| formula | symmetry | method | result |
|---|---|---|---|
| Zn2GaPN4 | #82 | r²SCAN | powder d_eff 4.13 pm/V; maximum second-order NLO coefficient d for co-polarized fundamental and SH waves 5.64 pm/V; Miller δ 0.059 pm/V |
| Ag(C8H6ON4S)(PF6) | #8 | r²SCAN | powder d_eff 19.4 pm/V; maximum second-order NLO coefficient d for co-polarized fundamental and SH waves 34.0 pm/V; Miller δ 2.131 pm/V |
| CdInPSe | R3m | r²SCAN | powder d_eff 49.3 pm/V; maximum second-order NLO coefficient d for co-polarized fundamental and SH waves 72.1 pm/V; Miller δ 0.134 pm/V |
| libethenite-type Zn2(PO4)(OH) | - | r²SCAN | powder d_eff 0.00 pm/V; maximum second-order NLO coefficient d for co-polarized fundamental and SH waves 0.00 pm/V |
| AsOF | #4 | r²SCAN | powder d_eff 0.29 pm/V; maximum second-order NLO coefficient d for co-polarized fundamental and SH waves 0.49 pm/V; Miller δ 0.044 pm/V |
| BaNb2O6 | C2221 | r²SCAN | powder d_eff 0.76 pm/V; maximum second-order NLO coefficient d for co-polarized fundamental and SH waves 1.04 pm/V; Miller δ 0.013 pm/V |
| NH4TiOF3 | Pma2 | r²SCAN | powder d_eff 2.06 pm/V; maximum second-order NLO coefficient d for co-polarized fundamental and SH waves 3.60 pm/V; Miller δ 0.198 pm/V |
| Ag2HgSiTeS3 | #8 | r²SCAN | powder d_eff 56.4 pm/V; maximum second-order NLO coefficient d for co-polarized fundamental and SH waves 123 pm/V; Miller δ 0.177 pm/V |